Calculated properties

BaMgB2O5 [C2, monoclinic]; r2SCAN; Mg NQCC (absolute value) 18.5 MHz; highest nuclear quadrupole resonance frequency of magnesium 5.53 MHz; electric field gradient Vzz at B 2.66 ×10²¹ V/m²; EFG asymmetry parameter η at the B site 0.44; B NQCC (absolute value) 2.61 MHz; highest nuclear quadrupole resonance frequency of boron 1.35 MHz